Calculated properties

At the r2SCAN+rVV10 level, the barium molybdenum selenide BaMo₃Se₃ in P6₃/m, No. 176 shows a unit-cell volume (14 atoms) of 311.5 Å³. According to SevenNet-0 (machine-learned potential), intermetallic Ni₃PdIn₂ in I4mm, No. 107 has a cell volume of 188.4 Å³, a number of atoms in the cell of 12 and a volume per atom of 15.70 Å³. According to DFT (PBE), the copper bismuth telluride CuBiTe₂ in R3m, No. 160 has a volume of the conventional unit cell (hexagonal axes, Z = 3) of 403.1 Å³. At the DFT (PBEsol) level, As1 Ga1 In5 N1 P4 in R3, No. 146 shows a cell volume V (hexagonal axes, 36 atoms) of 824.9 Å³. According to rev-vdW-DF2, As1 P1 Sn1 Zn1 in Pmm2, No. 25 has a cell volume V of 99.59 Å³ and a number of atoms in the cell of 4. According to r2SCAN meta-GGA, the strontium lanthanum platinum phosphide SrLaPt₂P₂ in P-3m1, No. 164 has a cell volume V of 129.7 Å³ and a number of atoms in the cell of 6. At the r2SCAN+rVV10 level, MgCd2S3 in Cmc21 shows a volume of the conventional unit cell of 579.6 Å³, a number of atoms in the cell of 24 and a volume per atom of 24.15 Å³. At the DFT-LDA level, intermetallic ScAgCuGa in F-43m, No. 216 shows a unit cell volume (Z = 4) of 243.0 Å³. According to HSE06+D3, Sb2Te3 in R-3m has a cell volume V (hexagonal axes) of 456.4 Å³ and a number of formula units Z of 3. At the r2SCAN meta-GGA level, intermetallic TaMoCuAl₅ in P4/mmm, No. 123 shows a cell volume V (Z = 1) of 119.8 Å³. At the r2SCAN+D3(BJ)-ATM level, the lutetium carbide Lu₂C in P-3m1, No. 164 shows a unit cell volume (3 atoms) of 61.56 Å³. According to r2SCAN meta-GGA, intermetallic Eu₂Pd₆Cu in Fm-3m, No. 225 has a conventional cell volume of 661.7 Å³ and a number of formula units Z of 4. According to DFT (PBEsol), TiTa2WAl8 in Imm2 has a volume of the unit cell (24 atoms) of 372.4 Å³ and a volume per atom of 15.52 Å³. At the DFT (PBEsol) level, Ge1 I3 Tl1 in P2₁/m, No. 11 shows a unit cell volume (Z = 2) of 379.0 Å³. At the r2SCAN meta-GGA level, molybdenum phosphide (MoP) in Cmcm, No. 63 shows a volume of the conventional unit cell of 112.0 Å³ and a number of atoms in the cell of 8. At the LAK level, Ba4 P4 Si1 in P4₂/nmc, No. 137 shows a volume of the conventional unit cell of 573.1 Å³ and a number of atoms in the cell of 18. According to DFT (PBEsol), magnesium hexafluorotitanate (MgTiF₆) in Fm-3m, No. 225 has a cell volume V of 457.4 Å³ and a number of atoms in the cell of 32. According to r2SCAN+U, the barium lanthanum chromium oxide BaLaCrO₄ in I4mm, No. 107 has a unit cell volume of 197.7 Å³ and a number of formula units Z of 2. According to rev-vdW-DF2, W4SeS7 in Cm has a unit cell volume (24 atoms) of 439.6 Å³. At the HSE06 hybrid DFT level, Rh2Pt in Immm shows a volume of the unit cell of 84.17 Å³ and a number of atoms in the cell of 6. At the rVV10 level, cesium hexafluorohafnate (Cs₂HfF₆) in P-3m1, No. 164 shows a volume of the unit cell of 173.3 Å³ and a number of formula units Z of 1. At the r2SCAN meta-GGA level, pyrite-type manganese diselenide shows a unit cell volume (12 atoms) of 262.9 Å³. At the RPBE level, intermetallic AgPd₂Sn in F-43m, No. 216 shows a volume of the conventional unit cell of 285.0 Å³, a number of atoms in the cell of 16 and a volume per atom of 17.81 Å³. At the HSE12s level, the lanthanum zinc oxide LaZn₃O₄ in Pm-3n, No. 223 shows a unit cell volume of 200.5 Å³ and a number of formula units Z of 2.